- cesium cadmium gallium bromide (CsCdGaBr4) [No. 11]: r2SCAN+rVV10 shifted to the HSE06 gap direct absorption onset at α = 1 μm⁻¹ 3.76 eV, calculated absorption threshold measured from the band-gap energy 0.12 eV, direct absorption onset at α = 10 μm⁻¹ 3.99 eV, direct absorption coefficient at 589 nm 0.00 per μm, ideal solar cell efficiency for a 0.5 μm thick absorber with direct absorption only 0.4 %
- Y2Au15In2 [R-3m]: r2SCAN electron occupation of the 5p subshell per indium atom 2.3, centroid of the occupied In 5p PDOS (EF = 0) -3.78 eV
- intermetallic RhPtCuZn [No. 216]: r2SCAN electron occupation of the 4d subshell per rhodium atom 8.6, centroid of the occupied Rh 4d PDOS (EF = 0) -1.95 eV, electron occupation of the 5d subshell per platinum atom 9.2, centroid of the occupied Pt 5d PDOS (EF = 0) -3.08 eV, electron occupation of the 3d subshell per copper atom 9.7, centroid of the occupied Cu 3d PDOS (EF = 0) -2.30 eV
- europium neptunium nitride (EuNpN3) [No. 74]: r2SCAN D(EF) 1.16 per eV per atom
- C2H4N2NiSe4 [No. 14]: LDA+U electron effective mass 2.31 m0
- intermetallic FeCo2Be [No. 225], elements: metals: r2SCAN E_form of the lowest-energy stoichiometric antisite pair 0.04 eV
- In6P2AsSb3 [P3m1]: PBEsol lowest zone-center optical phonon frequency (negative if imaginary) 23.83 1/cm, lattice thermal conductivity (κxx + κyy + κzz)/3 at 300 K 7.066 W m⁻¹ K⁻¹, lattice thermal conductivity κ⊥ (normal to c) at 300 K 7.962 W m⁻¹ K⁻¹, average lattice thermal conductivity of the isotopically pure crystal at 300 K 7.084 W m⁻¹ K⁻¹
- calcium silver zinc silicide (CaAgZnSi2) [No. 119], (001) plane strained biaxially by +1.5%: HSE06 lowest zone-center optical phonon frequency (negative if imaginary) 85.10 1/cm
- Sr2GeS4 [No. 11]: r2SCAN+rVV10 inverse volume compressibility 40.2 GPa
- Sc2CSe [No. 166]: r2SCAN calculated bandgap energy 0.00 eV
- ZrNb2AlC2 [P63/mmc]: SOGGA average DOS within approximately ±0.4 eV of the Fermi level 0.295 states/eV per atom
- intermetallic TiNb2Ga2 [No. 127]: r2SCAN shear modulus of elasticity 106 GPa, Young modulus 261 GPa, Poisson's ratio 0.23, mass density 7.47 g/cc, inverse volume compressibility 163 GPa, elastic anisotropy (universal index) 0.30
- Sc2ZnAl [Fm-3m], spin-orbit: if heavy: r2SCAN r2SCAN square-wire resistivity ρ (w = 8 nm, T = 300 K, any SOC correction included) 43.4 uOhm cm
- Fr2KBiF6 [Fm-3m]: r2SCAN E above hull 0.0 meV per atom, mass density 5.97 g/cc, formation energy per atom including spin-orbit coupling -2.772 eV per atom
- bismuth nickel indium oxide (BiNi2InO6) [No. 146]: r2SCAN+U and HSE06 (remark: signs depend on the cell's orientation) e11 -0.14 C/m2, e14 -0.01 C/m2, e15 -0.21 C/m2, e22 -0.19 C/m2, e31 0.24 C/m2, e33 0.99 C/m2
- intermetallic Ba2Al3 [No. 2], mercury on the aluminum site (site 1 of 2), site fraction 1/18: vdW-DF2 (remark: doubtful: it includes the strain energy of another functional's geometry) ΔE_sub 0.25 eV